1. rhombohedral LiLa2FeO6 (space group R-3, no. 148): DFT-PBEsol conventional cell volume (hexagonal axes) 329.4 Å³, number of formula units Z 3, volume per atom 10.98 Å³